Computed values

r2SCAN predicts that MgIrCuZn in F-43m has an Ir–Zn nearest-neighbor distance of 2.62 Å, a Mg–Cu nearest-neighbor distance of 2.62 Å and a Mg–Ir nearest-neighbor distance of 2.62 Å.

r2SCAN gives La2PtZnIn in No. 11 a Pt–Zn nearest-neighbor distance of 2.60 Å, a Zn–In nearest-neighbor distance of 2.79 Å and a La–Pt nearest-neighbor distance of 3.00 Å.